- amorphous Si0.91B0.09O0.42N1.02: r²SCAN+rVV10 (remark: a learned potential made the glass) vibrational entropy S_vib at 300 K 1.25 k_B per atom, vibrational zero-point energy 112 meV atom⁻¹
- Pt2Ba5O9 [P321]: r2SCAN meta-GGA heat capacity at 50 K and constant volume 94 J/(mol K), heat capacity at 100 K and constant volume 181 J/(mol K), heat capacity at 200 K and constant volume 288 J/(mol K), heat capacity at 298 K and constant volume 336 J/(mol K), heat capacity at 600 K and constant volume 381 J/(mol K), heat capacity at 1000 K and constant volume 392 J/(mol K)
- Mn2O3F [Amm2]: r²SCAN+U heat capacity at 50 K and constant volume 9.0 J/(mol K), heat capacity at 100 K and constant volume 36.6 J/(mol K), heat capacity at 200 K and constant volume 84.6 J/(mol K), heat capacity at 298 K and constant volume 111.0 J/(mol K), heat capacity at 600 K and constant volume 137.4 J/(mol K), heat capacity at 1000 K and constant volume 145.2 J/(mol K)
- TaNaSe2 [P6_3/mmc], temperature: 300: self-consistent phonons (a learned potential corrected by r²SCAN+rVV10, on DFT's structure as the potential relaxed it when warm) vibrational entropy at 300 K from SCPH with an r2SCAN-corrected machine-learning potential 127.2 J/(mol K), dynamical stabilization temperature (SCPH, r2SCAN-corrected potential) 0.0 K, anharmonicity measure σ^A at 300 K without zero-point motion (SCPH, r2SCAN-corrected potential) 0.15
- amorphous Ta2O5–SiO2 (90.5 mol% Ta2O5, 9.5 mol% SiO2): r²SCAN+rVV10 (remark: a learned potential made the glass) vibrational entropy S_vib at 300 K 2.44 k_B per atom, vibrational zero-point energy 73.0 meV atom⁻¹
- Li2SeO4·H2O [P21]: r2SCAN meta-GGA S_vib(50 K) 15 J/(mol K), S_vib(100 K) 47 J/(mol K), S_vib(200 K) 111 J/(mol K), S_vib(298 K) 167 J/(mol K), S_vib(600 K) 296 J/(mol K), S_vib(1000 K) 405 J/(mol K) [measured: standard entropy = 181.76 J/(mol K) for Li2SeO4(H2O) (298.15 K, derived from Gibbs energy and enthalpy)]
- Ni2TiZr [Amm2]: r2SCAN meta-GGA E above hull 39 meV atom⁻¹, atomisation energy per atom 5.31 eV per atom, density of states at the Fermi level 0.55 per eV per atom, band-structure Sommerfeld coefficient γ_band 5.20 mJ/(mol K²), crystallographic density Dx 7.05 g/cm³
- Cu2BiYO2S2 [P4mm]: r2SCAN meta-GGA heat capacity at 50 K and constant volume 58.4 J/(mol K), heat capacity at 100 K and constant volume 109.6 J/(mol K), heat capacity at 200 K and constant volume 159.2 J/(mol K), heat capacity at 298 K and constant volume 177.6 J/(mol K), heat capacity at 600 K and constant volume 193.6 J/(mol K), heat capacity at 1000 K and constant volume 197.6 J/(mol K)
- LaY2Bi3 [P-3m1]: r²SCAN+rVV10 E above hull 6 meV atom⁻¹, atomisation energy per atom 4.62 eV per atom, density of states at the Fermi level 0.11 per eV per atom, band-structure Sommerfeld coefficient γ_band 1.56 mJ/(mol K²), crystallographic density Dx 7.95 g/cm³, ΔHf (incl. SOC) -1.175 eV per atom
- Zn4RhBa [Pmma]: r2SCAN meta-GGA E above hull 66 meV atom⁻¹, atomisation energy per atom 2.53 eV per atom, density of states at the Fermi level 0.50 per eV per atom, band-structure Sommerfeld coefficient γ_band 7.14 mJ/(mol K²), crystallographic density Dx 6.76 g/cm³
- SnTa2Te4 [P21/c]: r²SCAN+rVV10 E above hull 0.0 meV atom⁻¹, atomisation energy per atom 4.69 eV per atom, density of states at the Fermi level 0.03 per eV per atom, band-structure Sommerfeld coefficient γ_band 0.49 mJ/(mol K²), crystallographic density Dx 8.40 g/cm³, ΔHf (incl. SOC) -0.373 eV per atom
- amorphous Ta76Ni12Si12 (at.%): r2SCAN meta-GGA (remark: a learned potential made the glass) vibrational entropy S_vib at 300 K 4.40 k_B per atom, vibrational zero-point energy 29.0 meV atom⁻¹
- Eu4OBr6 [P6_3mc]: r²SCAN+rVV10 S_vib(50 K) 91 J/(mol K), S_vib(100 K) 218 J/(mol K), S_vib(200 K) 383 J/(mol K), S_vib(298 K) 486 J/(mol K), S_vib(600 K) 674 J/(mol K), S_vib(1000 K) 813 J/(mol K)
- GaIn2Sc9 [P4/mmm]: r2SCAN meta-GGA E above hull 32 meV atom⁻¹, atomisation energy per atom 4.02 eV per atom, density of states at the Fermi level 0.62 per eV per atom, band-structure Sommerfeld coefficient γ_band 17.4 mJ/(mol K²), crystallographic density Dx 4.33 g/cm³
- calcite (CaCO3): r2SCAN meta-GGA heat capacity at 50 K and constant volume 15.5 J/(mol K), heat capacity at 100 K and constant volume 39.5 J/(mol K), heat capacity at 200 K and constant volume 65.0 J/(mol K), heat capacity at 298 K and constant volume 79.5 J/(mol K), heat capacity at 600 K and constant volume 103.5 J/(mol K), heat capacity at 1000 K and constant volume 115.0 J/(mol K) [measured: heat capacity = 80 J/(mol K) (calcite, 293 K)]
- Mn3Te2Se2 [C2/m]: r2SCAN meta-GGA E above hull 68 meV atom⁻¹, atomisation energy per atom 3.40 eV per atom, density of states at the Fermi level 0.43 per eV per atom, band-structure Sommerfeld coefficient γ_band 7.07 mJ/(mol K²), crystallographic density Dx 5.88 g/cm³, ΔHf (incl. SOC) -0.642 eV per atom
- GaRh3 [I4/mmm]: r2SCAN meta-GGA E above hull 14 meV atom⁻¹, atomisation energy per atom 5.14 eV per atom, density of states at the Fermi level 0.58 per eV per atom, band-structure Sommerfeld coefficient γ_band 5.48 mJ/(mol K²), crystallographic density Dx 11.43 g/cm³
- CrWTi [I4mm]: r2SCAN meta-GGA E above hull 122 meV atom⁻¹, atomisation energy per atom 5.29 eV per atom, density of states at the Fermi level 0.96 per eV per atom, band-structure Sommerfeld coefficient γ_band 6.81 mJ/(mol K²), crystallographic density Dx 10.84 g/cm³, ΔHf (incl. SOC) 0.094 eV per atom
- BiK2Cs [Fm-3m]: DFT (PBEsol) lowest zone-center optical phonon frequency (negative if imaginary) 41.12 1/cm, mean coefficient of linear thermal expansion at T = 300 K 45.55 10⁻⁶/K, overall Grueneisen parameter (T = 300 K) 1.721, heat capacity at 300 K under constant pressure 105.64 J/(mol K), 298.15 K entropy 225.80 J/(mol K)
- Zn16CoSc2 [R3m]: r2SCAN meta-GGA E above hull 26 meV atom⁻¹, atomisation energy per atom 2.09 eV per atom, density of states at the Fermi level 0.33 per eV per atom, band-structure Sommerfeld coefficient γ_band 15.0 mJ/(mol K²), crystallographic density Dx 7.08 g/cm³
- CuCsTeS7 [P2_1]: r²SCAN+rVV10, quasi-harmonic to first order, at constant pressure, with the electrons' part, if any constant-pressure heat capacity Cp at 300 K computed with the r2SCAN functional 235 J/(mol K)
- CoTlSi [P21/m]: PBEsol+DMFT linear specific heat coefficient γ 5.199 mJ/(mol K²)
- Al3ZnY2 [P6_3/mmc]: r2SCAN meta-GGA E above hull 39 meV atom⁻¹, atomisation energy per atom 3.93 eV per atom, density of states at the Fermi level 0.72 per eV per atom, band-structure Sommerfeld coefficient γ_band 10.14 mJ/(mol K²), crystallographic density Dx 4.52 g/cm³
- Au2Ag2Ca7 [Imm2]: r2SCAN meta-GGA E above hull 28 meV atom⁻¹, atomisation energy per atom 2.92 eV per atom, density of states at the Fermi level 0.67 per eV per atom, band-structure Sommerfeld coefficient γ_band 17.4 mJ/(mol K²), crystallographic density Dx 4.55 g/cm³, ΔHf (incl. SOC) -0.456 eV per atom
- V5SiC2 [I4/mcm]: r2SCAN meta-GGA E above hull 16 meV atom⁻¹, atomisation energy per atom 6.02 eV per atom, density of states at the Fermi level 0.39 per eV per atom, band-structure Sommerfeld coefficient γ_band 7.36 mJ/(mol K²), crystallographic density Dx 6.01 g/cm³
- CaBa2Si6 [R-3]: DFT (PBEsol) mean coefficient of linear thermal expansion at T = 300 K 10.43 10⁻⁶/K, overall Grueneisen parameter (T = 300 K) 1.109, heat capacity at 300 K under constant pressure 206.82 J/(mol K), 298.15 K entropy 271.62 J/(mol K)
- V2TiSi6 [C222]: r2SCAN meta-GGA E above hull 13 meV atom⁻¹, atomisation energy per atom 5.15 eV per atom, density of states at the Fermi level 0.32 per eV per atom, band-structure Sommerfeld coefficient γ_band 6.84 mJ/(mol K²), crystallographic density Dx 4.53 g/cm³
- Cu2Ni3La [P6/mmm]: r²SCAN, harmonic r2SCAN ratio of the top to the bottom of the first phonon gap (1 if gapless) 1, phonon zero-point energy computed with the r2SCAN functional 30.1 meV atom⁻¹, r2SCAN vibrational entropy at 298 K 205.2 J/(mol K)
- Gd3CeS4 [C2/m]: r2SCAN meta-GGA E above hull 2 meV atom⁻¹, atomisation energy per atom 5.77 eV per atom, density of states at the Fermi level 0.52 per eV per atom, band-structure Sommerfeld coefficient γ_band 9.76 mJ/(mol K²), crystallographic density Dx 6.84 g/cm³
- Au2IrY5 [Pbam]: r2SCAN meta-GGA E above hull 13 meV atom⁻¹, atomisation energy per atom 5.10 eV per atom, density of states at the Fermi level 0.80 per eV per atom, band-structure Sommerfeld coefficient γ_band 14.96 mJ/(mol K²), crystallographic density Dx 8.46 g/cm³, ΔHf (incl. SOC) -0.799 eV per atom
- Cu7ScO12 [Im-3]: PBEsol+DMFT linear specific heat coefficient γ 26.70 mJ/(mol K²)
- Ni13In9 with 4 of 13 Ni atoms replaced by Pt and 3 of 9 In atoms by Zn: r2SCAN meta-GGA volume change relative to the constituent elements -9.97 %, formation energy relative to the pure elements -0.277 eV/atom, energy above competing phases 0.076 eV/atom